DFT results

When tetragonal intermetallic Zr3Ru [No. 123] is calculated with r²SCAN, the distance to the convex hull is 43 meV per atom, the cohesive energy is 6.16 eV per atom, the DOS at E_F is 0.87 per eV per atom, the band-structure Sommerfeld coefficient γ_band is 8.16 mJ/(mol K²) and the ρ_calc is 7.73 g/cm^3.
We ran r²SCAN on tetragonal intermetallic Zr3PdZn2 [No. 99] and found that its distance to the convex hull is 54 meV per atom, its cohesive energy is 4.41 eV per atom, its DOS at E_F is 0.69 per eV per atom, its band-structure Sommerfeld coefficient γ_band is 9.84 mJ/(mol K²) and its ρ_calc is 7.59 g/cm^3.
We ran r²SCAN on orthorhombic intermetallic WMoCo6 [No. 25] and found that its distance to the convex hull is 113 meV per atom, its cohesive energy is 5.13 eV per atom, its DOS at E_F is 0.79 per eV per atom, its band-structure Sommerfeld coefficient γ_band is 14.88 mJ/(mol K²), its ρ_calc is 11.31 g/cm^3 and its formation energy E_f calculated with spin–orbit coupling (SOC) is 0.114 eV per atom.
When Ta2MoSe4Te2 [P3m1] is calculated with PBEsol+DMFT, the γ_el is 14.742 mJ/(mol K²).
We ran PBEsol+DMFT on orthorhombic FeAl (iron monoaluminide) [No. 74] and found that its γ_el is 24.30 mJ/(mol K²).
We ran r2SCAN+rVV10 on rhombohedral Sn3GeTe4 [No. 160] and found that its vibrational entropy S_vib at T = 50 K is 80.0 J/(mol K), its vibrational entropy S_vib at T = 100 K is 185.6 J/(mol K), its vibrational entropy S_vib at T = 200 K is 313.6 J/(mol K), its vibrational entropy S_vib at T = 298 K is 392.0 J/(mol K), its vibrational entropy S_vib at T = 600 K is 529.6 J/(mol K) and its vibrational entropy S_vib at T = 1000 K is 632.0 J/(mol K).
When cubic intermetallic SrCu4Ag [No. 216] is calculated with r²SCAN, the distance to the convex hull is 107 meV per atom, the cohesive energy is 3.37 eV per atom, the DOS at E_F is 0.53 per eV per atom, the band-structure Sommerfeld coefficient γ_band is 7.50 mJ/(mol K²) and the ρ_calc is 7.78 g/cm^3.
When hexagonal intermetallic Tc3Ru [No. 194] is calculated with r²SCAN, the distance to the convex hull is 0.0 meV per atom, the cohesive energy is 6.32 eV per atom, the DOS at E_F is 0.89 per eV per atom, the band-structure Sommerfeld coefficient γ_band is 8.44 mJ/(mol K²) and the ρ_calc is 11.7 g/cm^3.